DFT results

r²SCAN gives AuRhFe2(100) surface [I4/mmm] (3.8 Å slab) (remark: doubtful: this method may have relaxed the cell to another structure than the given one) a net magnetization of 1.91 μ_B/atom. r²SCAN+rVV10 gives NpK2O2Br4 [C2/m] a net magnetization of 0.00 μ_B/atom.